DFT results

Task: estimate the r2SCAN+rVV10 result for cubic TiAu₃Te₄(100) (P4̄3m, no. 215).
Answer: work function 4.97 eV

Task: estimate the r2SCAN with HSE06 band edges result for Sr(Ba) in orthorhombic ordered Ba₀.₂₅Sr₀.₇₅O (Cmmm, no. 65) (under the most favorable growth conditions for the defect) (remark: Its formation energy is below zero at every Fermi level, so either the crystal takes up this defect in bulk, or a competing phase that would limit it isn't listed).
Answer: formation energy with Fermi level at valence band top (charge 0) -0.36 eV

Q: What does r2SCAN+U give for rhombohedral IrNi₂ZnO₆ (R3, no. 146) (evaluated at temperature T = 600 K)?
A: The lattice thermal conductivity is 3.4 W/(m K), the isotopically pure lattice thermal conductivity is 3.4 W/(m K), the lattice thermal conductivity in 100 nm grains is 2.6 W/(m K), the lattice thermal diffusivity is 0.89 mm²/s, the isochoric heat capacity is 3.77 MJ/(m³ K) and the heat capacity weighted anharmonic linewidth percent of frequency is 4.0.

Task: estimate the r2SCAN+rVV10 result for triclinic C₁₂H₁₁Br₂HgN₉O (P1̄, no. 2).
Answer: energy above hull 267 meV/atom, cohesive energy 4.72 eV/atom, density 2.58 g/cm³ and formation energy with spin-orbit coupling -0.052 eV/atom

Q: What does DFT-r2SCAN give for beta-silicon nitride (shear strain of +3.38% between the [0001] and [11̄00] directions)?
A: The mean distance to the nearest neighbour is 1.731 Å, the shortest distance from N to its first shell of neighbours is 1.730 Å and the longest distance from N to its first shell of neighbours is 1.740 Å.

Task: estimate the DFT-r2SCAN result for monoclinic AlFe₃Mn (P2₁/c, no. 14).
Answer: nearest neighbours (Fe–Fe) 2.38 Å, nearest neighbours (Fe–Al) 2.53 Å and nearest neighbours (Mn–Fe) 2.56 Å

Task: estimate the DFT-r2SCAN result for B1 lanthanum monoselenide.
Answer: density 6.35 g/cm³, energy above competing phases -113 meV/atom and states at Fermi level 0.62 per eV per atom

Q: What does DFT-r2SCAN give for Pd6TeSe (Amm2)?
A: The absorption of a small sphere in water (400 to 700 nm) is 18 μm²/μm³ and the absorption of a small sphere in water (700 to 1350 nm) is 5.7 μm²/μm³.

Task: estimate the DFT-r2SCAN result for orthorhombic In₃CuMg₂ (Cmcm, no. 63).
Answer: resistivity times mean free path along worst axis 16.0 ×10⁻¹⁶ Ω m²

Q: What does DFT-r2SCAN give for trigonal Zn₂SrP₂ (P3̄m1, no. 164) (evaluated at temperature T = 300 K)?
A: The median free path (heat carriers) is 52 nm, the median speed (heat carriers) is 2.7 km/s and the median lifetime (heat carriers) is 19 ps.

Q: What does DFT-HSE06 give for tetragonal Li₈Pd (I4/mmm, no. 139)?
A: The calculated band gap is 0.00 eV.

Q: What does r2SCAN+rVV10 give for hexagonal aluminum monoselenide (P6₃/mmc, no. 194) (non-spin-polarized)?
A: The formation energy is -0.82 eV per atom.

Q: What does DFT-r2SCAN give for monoclinic ThK₄O₄ (C2/m, no. 12)?
A: The formation energy is -2.24 eV per atom.

Q: What does DFT-PBEsol give for tetragonal Ni₂PtCoRu₂ (P4mm, no. 99) (remark: without LO-TO splitting)?
A: The highest zone-center phonon frequency is 270 cm⁻¹.

Task: estimate the DFT-r2SCAN result for Y2NiCuC (P4/mmm).
Answer: plasma frequency 4.50 eV, rms Fermi velocity 4.87 ×10⁵ m/s, resistivity times mean free path 12.4 ×10⁻¹⁶ Ω m², lowest plasma frequency 3.84 eV, highest plasma frequency 5.59 eV and resistivity times mean free path along best axis 8.26 ×10⁻¹⁶ Ω m²

Task: estimate the DFT-HSE06 result for trigonal Zr₂YN₃ (P3̄m1, no. 164).
Answer: volume 12.6 Å³ per atom